[PET-OMat-S (machine-learned potential)] CaHgZn₂Te₄ [#82]: cell volume V = 557.4 Å³, number of atoms in the cell = 16
[DFT (PBEsol)] Ag₂Zn₂Sn [#127]: volume of the conventional unit cell = 177.0 Å³, number of formula units Z = 2
[HSEsol] KCu3S2 [P-3m1]: unit-cell volume (Z = 1) = 140.5 Å³
[DFT (PBEsol)] Y₂TaN₃O [#71]: volume of the conventional unit cell (Z = 2) = 187.3 Å³, volume per atom = 13.38 Å³
[r2SCAN meta-GGA] SrHfO₃ [#148]: cell volume (hexagonal axes) = 444.0 Å³, number of atoms in the cell = 30
[HSE06 hybrid DFT] YbPd3 [Pm-3m]: cell volume V = 70.02 Å³, number of formula units Z = 1, volume per atom = 17.51 Å³
[PET-OMAD-S (machine-learned potential)] Ag8Si [I4/mmm]: volume of the unit cell = 294.5 Å³, number of atoms in the cell = 18
[DFT (PBEsol)] Ir₂Ni₄Al₂C [#123]: unit cell volume (9 atoms) = 104.4 Å³
[DFT-LDA] ThOs₂Ge₂ [#139]: volume of the conventional unit cell (Z = 2) = 178.3 Å³
[r2SCAN meta-GGA] Y₆As₅Bi [#12]: volume of the conventional unit cell (24 atoms) = 619.0 Å³
[HSE06 hybrid DFT] ScAlN₂ [#99]: volume of the unit cell = 119.0 Å³, number of atoms in the cell = 12
[DFT-LDA] ZrAg₅O₃ [#157]: conventional cell volume = 127.5 Å³, number of formula units Z = 1